DFT-PBEsol run on SnGeSe4 (P2221), 2 + 2 superlattice finished: average volume per atom = 28.7 Å^3/atom
DFT-r2SCAN run on Zn8Ga4TaSb3N16 (#1) finished: average volume per atom = 12.4 Å^3/atom